First-principles data

- Cd3Pb5O8 (space group Cm): HSE06 cell volume 584.9 Å³, number of formula units Z 2
- beta-AgMgSb: MS-B86bl unit cell volume 133.0 Å³, number of atoms in the cell 6
- FePd2Au (space group P4/mmm): r²SCAN cell volume V (Z = 1) 60.44 Å³, volume per atom 15.11 Å³
- ZnSnF6 (space group R-3): r2SCAN+rVV10 cell volume (hexagonal axes) 303.8 Å³, number of formula units Z 3
- Ba2PCl (space group R-3m): LDA cell volume V (hexagonal axes) 393.3 Å³, number of atoms in the cell 12, volume per atom 32.77 Å³
- WRuAg2 (space group I-4m2): PBEsol cell volume V 121.4 Å³, number of atoms in the cell 8, volume per atom 15.18 Å³
- NaSrGeSe (space group P-42m): r2SCAN+rVV10 cell volume V 451.7 Å³, number of atoms in the cell 16, volume per atom 28.23 Å³
- YPt2Zn3 (space group P6/mmm): r²SCAN unit cell volume (Z = 1) 102.0 Å³, volume per atom 17.00 Å³
- tetragonal HgO: r²SCAN unit cell volume (4 atoms) 57.36 Å³
- BaRuP (space group P4/nmm): PBEsol volume of the conventional unit cell 157.1 Å³, number of atoms in the cell 6, volume per atom 26.19 Å³
- HfMoN (space group P4/nmm): SG4 cell volume 77.13 Å³, number of atoms in the cell 6, volume per atom 12.86 Å³
- PbHfO3 (space group Pnma): r2SCAN+rVV10 volume of the conventional unit cell 287.2 Å³, number of formula units Z 4